First-principles data

orthorhombic HfAsTe [Immm, No. 71] was studied in r2SCAN+rVV10, where its conventional cell volume (12 atoms) equals 266.3 Å³. Within DFT-r2SCAN, orthorhombic CsLuZnTe3 [Cmcm, No. 63] is found to have a volume of the unit cell of 862.8 Å³ and a number of formula units Z of 4.